Computed values

1. TlLiO2 (I4_1/amd, tetragonal): DFT-r2SCAN constant-volume specific heat (Cv, 298 K) 0.358 kJ/(kg K)
2. CuAs2O6 (C2/c, monoclinic): DFT-r2SCAN (remark: elastically unstable) stiffness matrix element C11 97.8 GPa, stiffness matrix element C12 52.5 GPa, stiffness matrix element C13 37.6 GPa, stiffness matrix element C22 94.6 GPa, stiffness matrix element C23 27.3 GPa, stiffness matrix element C33 147 GPa
3. Al3Ga4N4As3 (R3m, rhombohedral): DFT-PBEsol formation enthalpy -0.29 eV atom⁻¹
4. C18H18N4O8S2Zn (P-1): r²SCAN+rVV10 average volume per atom 9.4 Å3/atom